DFT results

monoclinic N2TiZn (space group P2_1, No. 4)
functional: an optimally tuned hybrid (PBE-based, with a spin-orbit correction)
theoretical lowest direct band gap minus fundamental band gap from the optimally tuned hybrid: 0.00 eV

La2Pt6BSb (space group Cm)
functional: r2SCAN
DOS at E_F with SOC: 0.43 per eV per atom

hexagonal F2Li4O2 (space group P6_3/mmc, No. 194)
functional: BSE on r2SCAN
X-ray linear dichroism (XLD) at the oxygen K edge: 17.08 Mb
E_CBM − E_peak for the first O K-edge XANES peak (BSE): 7.0 eV

NaCl-type BiTm, holes
functional: HSE06
maximum PF/τ at 300 K: 0.36 ×10¹⁰ W/(m K² s)
maximum PF/τ at 600 K: 1.3 ×10¹⁰ W/(m K² s)
maximum PF/τ at 900 K: 2.4 ×10¹⁰ W/(m K² s)

rhombohedral CoF6Sn (space group R-3, No. 148)
functional: HSE06
theoretical band gap E_g: 4.18 eV

RuSe2 (space group Pa-3), (100) surface, ending in Se over Ru, from the bulk band edges
functional: r2SCAN
surface ionization potential: 5.36 eV

orthorhombic AlGe3Sr4 (space group Pmm2, No. 25)
functional: r2SCAN
reflectance at 450 nm: 43 %
reflectance at 550 nm: 42 %
reflectance at 633 nm: 37 %
reflectance at 650 nm: 37 %

tetragonal Ni2PdPt (space group P4/mmm, No. 123)
functional: PBEsol
stiffness matrix element C12: 186.4 GPa
stiffness matrix element C13: 192.8 GPa
stiffness matrix element C33: 285.3 GPa
stiffness matrix element C44: 131.4 GPa
maximum local spin moment: 0.741 μ_B
isotropic Poisson ratio (VRH): 0.323

tetragonal K2LiNbO4 (space group I-4, No. 82)
functional: MACE-MPA-0 (machine-learned potential)
remark: doubtful: it relaxed to a cell whose proportions differ from the given one's by over 8%
stiffness matrix element C44: 22.17 GPa
isotropic Poisson ratio (VRH): 0.350
longitudinal wave speed c_L in a polycrystal: 4.479 km/s
v_t (polycrystal): 2.149 km/s
Debye temperature from elastic constants: 276.6 K

rhombohedral Ca2GaNi16 (space group R3m, No. 160), (11-20)-oriented surface
functional: r2SCAN
γ_surf: 1.82 J/m²

Ba6Si2O (space group P21/c)
functional: r2SCAN
m*_DOS (electrons): 0.75 m_e
effective density of states in the conduction band at 300 K: 1.6e+19 per cm³
energy separation to the next conduction band: 0.05 eV
hole mass: 1.9 m_e
DOS effective mass m*_DOS (holes): 1.9 m_e
valence band effective density of states N_v at 300 K: 6.5e+19 per cm³

monoclinic BrLaO4W (space group C2/m, No. 12)
functional: r2SCAN
electron effective mass: 1.80 m_e